1. Ag2PbPAs in P4mm: PET-OMAD-S (machine-learned potential) unit cell volume 117.2 Å³, number of atoms in the cell 5, volume per atom 23.44 Å³
2. CaF5Pd in Immm, No. 71: r²SCAN volume of the unit cell 218.1 Å³, number of formula units Z 2
3. SeSiTi in P4/nmm, No. 129: r²SCAN unit cell volume (Z = 2) 103.3 Å³, volume per atom 17.21 Å³
4. alpha-BiLi: r²SCAN unit-cell volume (Z = 1) 47.83 Å³